Calculated properties

Crystal  Symmetry  System  Method  Frequency at 50% cumulative lattice thermal conductivity [cm⁻¹]  Frequency at 90% cumulative lattice thermal conductivity [cm⁻¹]
MgCdZn2Te4  I-42m  at 300 K  r²SCAN+rVV10  27  67
GaCrS$_3$  #15  T = 600 K  r2SCAN meta-GGA  47  98
O3-sodium cobalt oxide  #166  T = 300 K  r²SCAN+U  162  332
PtGeS$_4$  #12  T = 300 K  r²SCAN+rVV10  64  139
barium nickel tantalate  #164  T = 300 K  r²SCAN+U  70  307
TaS3  C2/m  at 600 K  r²SCAN+rVV10  51  133
Ni$_5$(SeO$_3$)$_4$Br$_2$  #2  T = 300 K  r²SCAN+U  41  153
RbNd$_2$CuS$_4$  #63  T = 300 K  r2SCAN meta-GGA  41  93